| crystal | symmetry | theory | remark | electronic thermal conductivity κe at 300 K estimated using the Wiedemann-Franz law [W/mK] | ratio of bulk modulus to shear modulus | longitudinal sound velocity vL [km s⁻¹] | transverse sound velocity [km s⁻¹] | average sound velocity [km s⁻¹] | ΘD [K] | minimal lattice thermal conductivity (k_min) [W/mK] |
|---|---|---|---|---|---|---|---|---|---|---|
| Ti2V3C4 | C2/m, monoclinic | r2SCAN | metallic, and in good metals electrons carry most of the heat | 19 | 1.48 | 9.16 | 5.46 | 6.04 | 827 | 2.4 |
| Zr4Al3 | P6/mmm | r2SCAN | metallic, and in good metals electrons carry most of the heat | 32 | 1.30 | 6.52 | 4.02 | 4.43 | 488 | 1.1 |
| Zr3SiC2 | P63/mmc | r2SCAN | metallic, and in good metals electrons carry most of the heat | 24 | 1.45 | 7.55 | 4.53 | 5.01 | 602 | 1.5 |
| NiP2 | Pnnm, orthorhombic | r2SCAN | metallic, and in good metals electrons carry most of the heat | 42 | 1.51 | 7.69 | 4.56 | 5.05 | 628 | 1.6 |